{"compound": "orthorhombic LiNaTe", "space_group": "Pnma, #62", "method": "DFT-r2SCAN", "magnetic moment [μB per formula unit]": 0.00}
{"compound": "rhombohedral chromic bromide (CrBr₃)", "space_group": "R-3, #148", "method": "PBE0", "magnetic moment [μB per formula unit]": 3.0}
{"compound": "orthorhombic Sb₂Zn", "space_group": "C222₁, #20", "method": "r2SCAN+rVV10", "magnetic moment [μB per formula unit]": 0.00}
{"compound": "FeO", "space_group": "I-4m2", "method": "r2SCAN+rVV10", "magnetic moment [μB per formula unit]": 0.00}
{"compound": "Mn3PtPdNi7", "space_group": "Pmmm", "method": "PBEsol+SOC", "remark": "another spin order may be lower", "magnetic moment [μB per formula unit]": 13.96}
{"compound": "tetragonal BaNiSb₂V", "space_group": "I-4m2, #119", "method": "DFT-PBEsol", "remark": "another spin order may be lower", "magnetic moment [μB per formula unit]": 1.12}
{"compound": "hexagonal O₃PSTl₃", "space_group": "P6₃, #173", "method": "r2SCAN+rVV10", "magnetic moment [μB per formula unit]": 0.00}
{"compound": "orthorhombic ferrous telluride (FeTe)", "space_group": "Cmme, #67", "method": "rev-vdW-DF2", "magnetic moment [μB per formula unit]": 0.00}